Q: What does r2SCAN+U give for Gd2Mo2O7 in I41/a?
A: The Vzz(Gd) is -21.6 ×10²¹ V/m², the asymmetry parameter η of the Gd EFG tensor is 0.62, the magnitude of e²qQ/h at the Gd site is 664 MHz, the highest ν_NQR(Gd) is 353 MHz, the Vzz(Mo) is 11.4 ×10²¹ V/m² and the asymmetry parameter η of the Mo EFG tensor is 0.62.

Q: What does DFT (r2SCAN) give for CrMnZn2 in Pm?
A: The Vzz(Cr) is -0.66 ×10²¹ V/m², the asymmetry parameter η of the Cr EFG tensor is 0.51, the magnitude of e²qQ/h at the Cr site is 2.41 MHz, the highest ν_NQR(Cr) is 1.25 MHz, the Vzz(Mn) is -1.73 ×10²¹ V/m² and the asymmetry parameter η of the Mn EFG tensor is 0.29.

Q: What does DFT (r2SCAN) give for CuGe4Ir in I4/mcm?
A: The Vzz(Cu) is -5.82 ×10²¹ V/m², the asymmetry parameter η of the Cu EFG tensor is 0.00, the magnitude of e²qQ/h at the Cu site is 31.0 MHz, the highest ν_NQR(Cu) is 15.5 MHz and the Vzz(Ge) is 3.71 ×10²¹ V/m².

Q: What does DFT (r2SCAN) give for NbPdRh2 in P4/mmm?
A: The Vzz(Pd) is -3.84 ×10²¹ V/m², the asymmetry parameter η of the Pd EFG tensor is 0.00, the magnitude of e²qQ/h at the Pd site is 61.3 MHz and the highest ν_NQR(Pd) is 18.4 MHz.

Task: estimate the DFT (r2SCAN) result for Nb4S2Se2Ta in C2/m.
Answer: Vzz(Ta) -32.1 ×10²¹ V/m², asymmetry parameter η of the Ta EFG tensor 0.12, magnitude of e²qQ/h at the Ta site 2463 MHz, highest ν_NQR(Ta) 527 MHz, Vzz(Se) 7.09 ×10²¹ V/m² and asymmetry parameter η of the Se EFG tensor 0.59

Q: What does DFT (r2SCAN) give for Ag2C2O6Rb in P-1?
A: The Vzz(C) is 2.83 ×10²¹ V/m² and the asymmetry parameter η of the C EFG tensor is 0.29.

Task: estimate the r2SCAN+U result for BaCoCuLaO5 in P4mm.
Answer: Vzz(Ba) 3.71 ×10²¹ V/m², asymmetry parameter η of the Ba EFG tensor 0.00, magnitude of e²qQ/h at the Ba site 21.2 MHz, highest ν_NQR(Ba) 10.6 MHz, Vzz(La) -10.6 ×10²¹ V/m² and asymmetry parameter η of the La EFG tensor 0.00

Q: What does r2SCAN+rVV10 give for AsLa2Te in R-3m?
A: The Vzz(La) is 0.32 ×10²¹ V/m², the asymmetry parameter η of the La EFG tensor is 0.00, the magnitude of e²qQ/h at the La site is 1.58 MHz, the highest ν_NQR(La) is 0.340 MHz, the Vzz(As) is 0.96 ×10²¹ V/m² and the asymmetry parameter η of the As EFG tensor is 0.00.

Q: What does DFT (r2SCAN) give for Pt4VW in P4/mmm?
A: The Vzz(V) is -0.90 ×10²¹ V/m² and the asymmetry parameter η of the V EFG tensor is 0.00.

Q: What does DFT (r2SCAN) give for CaY2Ir9 in R-3m?
A: The Vzz(Ca) is 3.26 ×10²¹ V/m², the asymmetry parameter η of the Ca EFG tensor is 0.00, the magnitude of e²qQ/h at the Ca site is 3.22 MHz, the highest ν_NQR(Ca) is 0.690 MHz, the Vzz(Y) is 3.37 ×10²¹ V/m² and the asymmetry parameter η of the Y EFG tensor is 0.00.

Q: What does DFT (r2SCAN) give for GeLaPdSi2 in I4mm?
A: The Vzz(La) is 0.44 ×10²¹ V/m², the asymmetry parameter η of the La EFG tensor is 0.00, the magnitude of e²qQ/h at the La site is 2.19 MHz, the highest ν_NQR(La) is 0.469 MHz, the Vzz(Pd) is -0.03 ×10²¹ V/m² and the Vzz(Ge) is -3.80 ×10²¹ V/m².

Task: estimate the DFT (r2SCAN) result for PdAg2Au in P4/mmm.
Answer: Vzz(Pd) 1.84 ×10²¹ V/m², asymmetry parameter η of the Pd EFG tensor 0.00, magnitude of e²qQ/h at the Pd site 29.3 MHz, highest ν_NQR(Pd) 8.80 MHz, Vzz(Ag) -2.84 ×10²¹ V/m² and asymmetry parameter η of the Ag EFG tensor 0.39

Q: What does DFT (r2SCAN) give for Mg3CoPd2In3 in P-62m?
A: The Vzz(Mg) is -0.57 ×10²¹ V/m², the asymmetry parameter η of the Mg EFG tensor is 0.65, the magnitude of e²qQ/h at the Mg site is 2.73 MHz, the highest ν_NQR(Mg) is 0.766 MHz, the Vzz(Co) is 7.40 ×10²¹ V/m² and the asymmetry parameter η of the Co EFG tensor is 0.12.

Task: estimate the DFT (r2SCAN) result for SrScAl4 in F-43m.
Answer: Vzz(Sr) 0.00 ×10²¹ V/m², Vzz(Sc) 0.00 ×10²¹ V/m², Vzz(Al) 0.72 ×10²¹ V/m², asymmetry parameter η of the Al EFG tensor 0.00, magnitude of e²qQ/h at the Al site 2.55 MHz and highest ν_NQR(Al) 0.765 MHz

Q: What does r2SCAN+rVV10 give for C2H7NaO4S2 in Pna21?
A: The Vzz(Na) is 0.34 ×10²¹ V/m², the asymmetry parameter η of the Na EFG tensor is 0.50, the magnitude of e²qQ/h at the Na site is 0.862 MHz and the highest ν_NQR(Na) is 0.449 MHz.

Task: estimate the r2SCAN+rVV10 result for Ba3MgS6U in R-3c.
Answer: Vzz(Ba) 4.98 ×10²¹ V/m², asymmetry parameter η of the Ba EFG tensor 0.35, magnitude of e²qQ/h at the Ba site 28.4 MHz, highest ν_NQR(Ba) 14.5 MHz, Vzz(Mg) -0.47 ×10²¹ V/m² and asymmetry parameter η of the Mg EFG tensor 0.00

Task: estimate the r2SCAN+rVV10 result for CsTa4S8 in R-3m.
Answer: Vzz(Cs) -8.19 ×10²¹ V/m², asymmetry parameter η of the Cs EFG tensor 0.00, magnitude of e²qQ/h at the Cs site 0.679 MHz and highest ν_NQR(Cs) 0.146 MHz

Task: estimate the r2SCAN+rVV10 result for MgSnBi2 in I-42d.
Answer: Vzz(Bi) -73.4 ×10²¹ V/m², asymmetry parameter η of the Bi EFG tensor 0.60, magnitude of e²qQ/h at the Bi site 749 MHz and highest ν_NQR(Bi) 121 MHz

Task: estimate the DFT (r2SCAN) result for LaTiVO6 in P3.
Answer: Vzz(La) -7.50 ×10²¹ V/m², asymmetry parameter η of the La EFG tensor 0.00, magnitude of e²qQ/h at the La site 37.3 MHz, highest ν_NQR(La) 8.00 MHz, Vzz(Ti) 2.44 ×10²¹ V/m² and asymmetry parameter η of the Ti EFG tensor 0.00

Q: What does DFT (r2SCAN) give for Al2CuPt4Y in R-3m?
A: The Vzz(Y) is -2.31 ×10²¹ V/m², the asymmetry parameter η of the Y EFG tensor is 0.00, the Vzz(Cu) is -0.60 ×10²¹ V/m², the asymmetry parameter η of the Cu EFG tensor is 0.00, the magnitude of e²qQ/h at the Cu site is 3.20 MHz and the highest ν_NQR(Cu) is 1.60 MHz.

Q: What does DFT (r2SCAN) give for Nb6VW2 in C2/m?
A: The Vzz(V) is -1.89 ×10²¹ V/m², the asymmetry parameter η of the V EFG tensor is 0.31, the magnitude of e²qQ/h at the V site is 2.38 MHz, the highest ν_NQR(V) is 0.505 MHz, the Vzz(W) is -2.85 ×10²¹ V/m² and the asymmetry parameter η of the W EFG tensor is 0.38.

Task: estimate the DFT (r2SCAN) result for Ba2Mg9In3 in C2/c.
Answer: Vzz(Ba) 2.07 ×10²¹ V/m², asymmetry parameter η of the Ba EFG tensor 0.29, magnitude of e²qQ/h at the Ba site 11.8 MHz and highest ν_NQR(Ba) 6.00 MHz

Q: What does DFT (r2SCAN) give for F4RbTl in Pbcm?
A: The Vzz(Rb) is 2.90 ×10²¹ V/m², the asymmetry parameter η of the Rb EFG tensor is 0.47, the magnitude of e²qQ/h at the Rb site is 9.36 MHz, the highest ν_NQR(Rb) is 4.85 MHz, the Vzz(Tl) is -27.5 ×10²¹ V/m² and the asymmetry parameter η of the Tl EFG tensor is 0.14.

Q: What does DFT (r2SCAN) give for MgPdZn11 in C2/m?
A: The Vzz(Mg) is -0.43 ×10²¹ V/m², the asymmetry parameter η of the Mg EFG tensor is 0.65, the magnitude of e²qQ/h at the Mg site is 2.09 MHz, the highest ν_NQR(Mg) is 0.585 MHz, the Vzz(Pd) is 3.12 ×10²¹ V/m² and the asymmetry parameter η of the Pd EFG tensor is 0.35.

Task: estimate the DFT (r2SCAN) result for IrLa4Rh2 in Fdd2.
Answer: Vzz(Rh) -10.1 ×10²¹ V/m² and asymmetry parameter η of the Rh EFG tensor 0.23

Q: What does DFT (r2SCAN) give for Pt7Ti in I4/mmm?
A: The Vzz(Ti) is -1.10 ×10²¹ V/m², the asymmetry parameter η of the Ti EFG tensor is 0.00, the magnitude of e²qQ/h at the Ti site is 6.57 MHz and the highest ν_NQR(Ti) is 1.41 MHz.

Q: What does DFT (r2SCAN) give for AuGa3Ge4Sr2 in P-4m2?
A: The Vzz(Sr) is 1.12 ×10²¹ V/m², the asymmetry parameter η of the Sr EFG tensor is 0.57, the magnitude of e²qQ/h at the Sr site is 8.24 MHz and the highest ν_NQR(Sr) is 1.34 MHz.

Task: estimate the DFT (r2SCAN) result for InMg3Ni8 in R3m.
Answer: Vzz(In) 1.11 ×10²¹ V/m², asymmetry parameter η of the In EFG tensor 0.00, magnitude of e²qQ/h at the In site 20.7 MHz and highest ν_NQR(In) 3.45 MHz

Q: What does DFT (r2SCAN) give for Cu2NiY2 in C2/m?
A: The Vzz(Ni) is -3.91 ×10²¹ V/m², the asymmetry parameter η of the Ni EFG tensor is 0.75, the magnitude of e²qQ/h at the Ni site is 15.3 MHz and the highest ν_NQR(Ni) is 8.35 MHz.

Task: estimate the r2SCAN+rVV10 result for BeCl4KTl in P2_1/m.
Answer: Vzz(K) -1.38 ×10²¹ V/m², asymmetry parameter η of the K EFG tensor 0.64, magnitude of e²qQ/h at the K site 2.01 MHz, highest ν_NQR(K) 1.07 MHz, Vzz(Tl) 2.22 ×10²¹ V/m² and asymmetry parameter η of the Tl EFG tensor 0.49

Q: What does DFT (r2SCAN) give for AuCaO6Se2 in C2/c?
A: The Vzz(Ca) is -0.76 ×10²¹ V/m², the asymmetry parameter η of the Ca EFG tensor is 0.08, the magnitude of e²qQ/h at the Ca site is 0.752 MHz, the highest ν_NQR(Ca) is 0.161 MHz, the Vzz(Se) is -35.3 ×10²¹ V/m² and the asymmetry parameter η of the Se EFG tensor is 0.17.

Q: What does DFT (r2SCAN) give for In7IrTaO8 in F-43m?
A: The Vzz(Ir) is 0.00 ×10²¹ V/m² and the Vzz(Ta) is 0.00 ×10²¹ V/m².